Simulation summary

Crystal & Symmetry & Functional & Result \\
\hline
cubic PtZrGe & F-43m, #216 & DFT-r2SCAN & cell volume (Z = 4) 234.8 Å³; volume per atom 19.57 Å³ \\
orthorhombic AlGaTe3 & Imma, #74 & optB88-vdW & unit-cell volume 595.5 Å³; number of formula units Z 4; volume per atom 29.77 Å³ \\
GeSi3O8 & P3m1 & MACE-MPA-0 (machine-learned potential) & unit-cell volume 218.8 Å³; number of formula units Z 1 \\
hexagonal Al2Ni3Y & P6/mmm, #191 & DFT-r2SCAN & conventional cell volume (18 atoms) 265.3 Å³; volume per atom 14.74 Å³ \\
MnPtSb & P42/mmc & DFT-r2SCAN & volume of the conventional unit cell 123.2 Å³; number of formula units Z 2; volume per atom 20.53 Å³ \\
cubic BiPbKCl6 & F-43m, #216 & r²SCAN+rVV10 & unit cell volume 1335 Å³; number of atoms in the cell 36; volume per atom 37.08 Å³ \\
Mn2SeSO8 & Amm2 & DFT-PBEsol & unit cell volume 300.1 Å³; number of formula units Z 2; volume per atom 12.51 Å³ \\
Si2(CN2)N2 & Aea2 & DFT-r2SCAN & cell volume V 369.6 Å³; number of atoms in the cell 28; volume per atom 13.20 Å³ \\
Zr2Ag & I4/mmm & PBE0 & volume of the unit cell (Z = 2) 128.5 Å³; volume per atom 21.42 Å³ \\
trigonal Ti6O & P-31m, #162 & DFT-r2SCAN & conventional cell volume 106.6 Å³; number of atoms in the cell 7 \\
tetragonal Al3In5Ba2 & P-4m2, #115 & DFT-r2SCAN & conventional cell volume 275.1 Å³; number of formula units Z 1 \\
CuAu-ordered In0.5Ga0.5Sb & - & AM05 & volume of the unit cell (4 atoms) 129.0 Å³ \\
tetragonal SnTiTe4 & I-4, #82 & PET-OMAD-S (machine-learned potential) & unit cell volume (Z = 2) 400.5 Å³ \\
monoclinic Ti2ZrHfO8 & C2/m, #12 & DFT-PBEsol & unit cell volume 274.5 Å³; number of formula units Z 2; volume per atom 11.44 Å³ \\
orthorhombic Li3PSe4 (lithium tetraselenophosphate) & Pmn2_1, #31 & DFT-r2SCAN & cell volume (16 atoms) 371.0 Å³ \\
α-Ta2C & P-3m1 & PET-MAD-S 1.6 (machine-learned potential) & volume of the conventional unit cell 41.48 Å³; number of atoms in the cell 3; volume per atom 13.83 Å³ \\
triclinic C7H5I2NO2 & P-1, #2 & rVV10 & volume of the unit cell (Z = 2) 448.2 Å³ \\
Li2TaVO6 & R3 & DFT-PBE & cell volume (hexagonal axes, 30 atoms) 325.2 Å³ \\
orthorhombic Al3BP4 & Amm2, #38 & MACE-MPA-0+D3(BJ) (machine-learned potential) & conventional cell volume 289.6 Å³; number of formula units Z 2 \\
Na4Cl3F & Pm-3m & DFT-PBEsol & cell volume V (8 atoms) 161.5 Å³ \\
orthorhombic Li2BON & Pmmn, #59 & DFT-r2SCAN & cell volume 173.8 Å³; number of formula units Z 4; volume per atom 8.690 Å³ \\
orthorhombic In4Se3 (tetraindium triselenide) & Pnnm, #58 & DFT-r2SCAN & conventional cell volume (28 atoms) 801.1 Å³ \\
orthorhombic AlBa6Si5 & Amm2, #38 & DFT-r2SCAN & volume of the conventional unit cell 786.2 Å³; number of atoms in the cell 24 \\
Cu12Ni2SiTe12 & P1 & DFT-PBEsol & volume of the unit cell 571.0 Å³; number of formula units Z 1 \\